compound, theory, mean fractional phonon linewidth ⟨Γ/ω⟩ at T = 300 K from HSE06 [%]
tetragonal MoNiSr₂O₆, Boltzmann equation in the hybrid HSE06, 3.9